BiThO2(IO4) in Pc by r2SCAN+D4 => volume of the unit cell 264.1 Å³, number of atoms in the cell 18
intermetallic TiV5 in P2/m by r2SCAN meta-GGA => volume of the unit cell (Z = 1) 83.31 Å³
cesium rubidium lithium bromide (CsRbLi4Br6) in C2/m by r2SCAN meta-GGA => volume of the unit cell 684.6 Å³, number of atoms in the cell 24
intermetallic CaYAu2Ga4 in Amm2 by DFT (PBEsol) => volume of the unit cell (16 atoms) 300.6 Å³
Y3Fe2Hg in P4/mmm by DFT (PBEsol) (remark: not the ground state) => volume of the unit cell 123.4 Å³, number of atoms in the cell 6
intermetallic Sr3Rh in Cmcm by r2SCAN+rVV10 => volume of the unit cell (Z = 4) 586.1 Å³
La2P4O8BrCl in I4/mmm by MACE-MPA-0 (machine-learned potential) => volume of the unit cell (32 atoms) 457.2 Å³
iron selenide (Fe2Se3) in Imm2 by r2SCAN meta-GGA => volume of the unit cell (10 atoms) 244.3 Å³
C3Si3N8 in R3 by PET-OMat-S+D3(BJ) (machine-learned potential) => volume of the unit cell (hexagonal axes) 373.4 Å³, number of atoms in the cell 42
intermetallic LuPdAl in P-62m by r2SCAN+rVV10 => volume of the unit cell (Z = 3) 168.3 Å³
YbSnTeO6 in P312 by r2SCAN meta-GGA => volume of the unit cell 121.0 Å³, number of atoms in the cell 9
barium hafnium indium silicide (BaHfInSi2) in Cmmm by PET-OMAD-S (machine-learned potential) => volume of the unit cell (Z = 4) 467.7 Å³
CuAl3As2Te2 in P-4m2 by r2SCAN meta-GGA => volume of the unit cell 200.3 Å³, number of atoms in the cell 8, volume per atom 25.04 Å³
Ca2SiO4 in P2_1/m by r2SCAN+D3(BJ)-ATM => volume of the unit cell 181.3 Å³, number of formula units Z 2
Ti2MoGa2 in P4/mbm by r2SCAN meta-GGA => volume of the unit cell 156.7 Å³, number of formula units Z 2, volume per atom 15.67 Å³
RbAlGeO4 in Pna21 by r2SCAN meta-GGA => volume of the unit cell 453.3 Å³, number of atoms in the cell 28
NaLiAg2HfS4 in P-42m by r2SCAN meta-GGA => volume of the unit cell (Z = 1) 223.3 Å³
SeMoO6 in Amm2 by rev-vdW-DF2 => volume of the unit cell 207.7 Å³, number of atoms in the cell 16
KSeO2F in P2_1/m by DFT (PBEsol) => volume of the unit cell 179.3 Å³, number of formula units Z 2
intermetallic Sr2AgZn5 in Cmcm by r2SCAN meta-GGA => volume of the unit cell (32 atoms) 699.8 Å³
Ta3AlC2 MAX phase by r2SCAN meta-GGA => volume of the unit cell 158.9 Å³, number of atoms in the cell 12
brucite H2MgO2 by r2SCAN+rVV10 => volume of the unit cell 39.22 Å³, number of formula units Z 1
intermetallic PdCu4 in I4/m by PET-OMAD-S (machine-learned potential) => volume of the unit cell (10 atoms) 120.3 Å³
orthorhombic ZnSiN2 by r2SCAN meta-GGA => volume of the unit cell (Z = 4) 164.5 Å³
lanthanum scandium aluminum oxide (La2ScAlO6) in P4/mbm by SevenNet-0 (machine-learned potential) => volume of the unit cell (20 atoms) 244.8 Å³
CrB-type ZrAl in Cmcm by r2SCAN meta-GGA => volume of the unit cell (8 atoms) 157.0 Å³
zinc-blende SnGe by r2SCAN meta-GGA => volume of the unit cell (8 atoms) 230.1 Å³
Ag3BrI2 in Imm2 by GFN1-xTB (tight binding) => volume of the unit cell (Z = 2) 414.4 Å³, volume per atom 34.53 Å³
rhodium hydride (RhH3) in P-3m1 by r2SCAN+rVV10 => volume of the unit cell 55.60 Å³, number of formula units Z 2
V4Sn3GeH4 in P-6m2 by MACE-MPA-0 (machine-learned potential) (remark: doubtful: it relaxed to a cell whose proportions differ from the given one's by over 8%) => volume of the unit cell 148.2 Å³, number of formula units Z 1, volume per atom 12.35 Å³
tungsten silicide (WSi2) in Fm-3m by r2SCAN meta-GGA => volume of the unit cell 200.8 Å³, number of atoms in the cell 12, volume per atom 16.73 Å³
As2S9 in R32 by r2SCAN+rVV10 => volume of the unit cell (hexagonal axes, 33 atoms) 1263 Å³